Computed values

La6CTe5 [C2/m] | r²SCAN+rVV10 | Re εr at 633 nm wavelength: 4.9 | imaginary permittivity ε″ at 633 nm: 3.7
AgZnAl2 [P2/m] | r2SCAN meta-GGA | Re εr at 633 nm wavelength: -23 | imaginary permittivity ε″ at 633 nm: 21